First-principles data

Ge8Se7S in P-1, S_i, in the growth that favours it most by r2SCAN+rVV10 with HSE06 band edges (remark: further charges may be stable) => formation energy at the VBM for charge state 0 1.78 eV, formation energy at the VBM for charge state -2 3.57 eV
C13H8N4S4 in C2/c by r2SCAN+rVV10 => E_hull 343 meV per atom, energy of cohesion 5.00 eV atom⁻¹, mass density 1.66 g/cm3
Sc-Ni-Ga compound ScNi2Ga in Cmcm by HSE06 hybrid DFT => DOS within ~0.2 eV of E_F 0.460 states/eV per atom
t-zirconia, Ar_i by r2SCAN with HSE06 band edges (remark: further charges may be stable) => ZPL energy for hole capture by the -1 charge state 5.15 eV, lattice relaxation energy for hole capture by the -1 charge state 0.44 eV, ⟨ħω⟩ (h⁺ capture, initial q = -1) 80 meV, S (Huang–Rhys, lower bound) for h⁺ capture at q = -1 5.5, classical activation barrier to radiationless hole capture at a centre of charge -1 12.69 eV, PL band maximum ħω_max for radiative capture of a VBM hole in charge state -1 4.72 eV
BeHg4Se3S2 in Imm2, at 2 GPa by r2SCAN meta-GGA => longest S bond length in the first coordination shell 2.539 angstrom, relative change in volume ΔV/V_0 -3.160 %
C6H4MoN6O8Zn2 in I-42m by r2SCAN and r2SCAN+rVV10 => ω_LO,max 3244 cm-1
La4ON in P4/nmm, (001) surface by PET-MAD => E_ads(NH3, molecular) (MLIP energies and geometries) -0.55 eV
Ga3NPAs (100) in Imm2, 5.5 Å film by HSE06 hybrid DFT => E_vac − E_CBM 4.4 eV
GdInTeSe in R3m by r2SCAN+rVV10 => E_hull 71 meV per atom, energy of cohesion 4.32 eV atom⁻¹, mass density 6.38 g/cm3, formation energy with SOC -1.279 eV atom⁻¹
Mo0.85Ru0.15S2 in R3m, randomly substituted solid solution by HSE06 hybrid DFT => calculated band-gap energy 0.7 eV
barium strontium oxide BaSrO2 in Pmma, 1 + 1 superlattice by DFT (PBEsol) => calculated band-gap energy 2.3 eV
bismuth niobium selenide BiNbSe4 in P21/c by r2SCAN+rVV10 => heat of formation -0.6 eV atom⁻¹
magnesium zirconium oxide Mg6ZrO8 in Fm-3m, positive charge carriers (holes) by r2SCAN + spin-orbit coupling => Seebeck coefficient (1e+18 cm⁻³ doping, 600 K) 856 μV K⁻¹, Seebeck coefficient (1e+19 cm⁻³ doping, 600 K) 657 μV K⁻¹, Seebeck coefficient (1e+20 cm⁻³ doping, 600 K) 459 μV K⁻¹, Seebeck coefficient (1e+21 cm⁻³ doping, 600 K) 259 μV K⁻¹
BaTa2O6 in P-31m, Dy on Ba's site, in the growth that favours it most by r2SCAN with HSE06 band edges => formation energy at the VBM for charge state +1 -2.25 eV, formation energy at the VBM for charge state 0 2.12 eV, formation energy at the VBM for charge state -1 6.96 eV, formation energy at the VBM for charge state -2 11.99 eV, formation energy at the VBM for charge state -3 16.66 eV
In2GaCrO6 in R3 by r2SCAN+U => average chromium spin moment with its induced spin polarisation included 3 μ_B
CdGa4Sb4Se in R3m, Vac_Cd by r2SCAN+rVV10 with HSE06 band edges => (0/-1) charge transition level above the VBM 0.03 eV, (0/-1) charge transition level below the CBM 0.77 eV, (-1/-2) charge transition level above the VBM 0.11 eV, (-1/-2) charge transition level below the CBM 0.69 eV
scandium gallium nitride ScGa3N4 in Pmn21 by r2SCAN meta-GGA => mass density 5.33 g/cm3, formation energy with respect to competing phases 112 meV per atom, energy of cohesion 4.89 eV atom⁻¹
magnesium cadmium oxide MgCdO2 in R3m by DFT (PBEsol) (remark: doubtful) => hole eff. mass (directional harmonic avg.) 0.570 m_e
Mn-Ni-Ir-Ga compound Mn2Ni3IrGa2 in P-4m2 by r2SCAN meta-GGA => heat of formation -0.4 eV atom⁻¹
cesium zinc chloride Cs6ZnCl8 in R-3 by r2SCAN+rVV10 => m*_DOS (electrons) 0.55 m_e, effective conduction band density of states (300 K) 1e+19 per cm³, ΔE to next CB 1.02 eV, m_h 10 m_e, m_dh* 16 m_e, effective density of states at the valence band edge at 300 K 1.5e+21 per cm³
chlorobenzoic acid in P21 by r2SCAN+rVV10 => E_hull 265 meV per atom, energy of cohesion 5.12 eV atom⁻¹, mass density 1.69 g/cm3
zinc palladium oxide ZnPdO3 in R-3 by r2SCAN meta-GGA => d_NN(Zn–O) 1.98 angstrom, d_NN(Pd–O) 2.00 angstrom
TlPuSe2 in R-3m by r2SCAN+rVV10 => ab-plane hole mass 0.44 m_e
MnGaGe in I4/mmm, neutral Ge vacancy, 30-atom cell by r2SCAN+rVV10 => DOS within ~0.4 eV of E_F 0.486 states/eV per atom, spin polarisation near the Fermi level -23.77 %, total magnetization of the cell 31.43 μ_B, maximum spin magnetic moment on a single atom 3.398 μ_B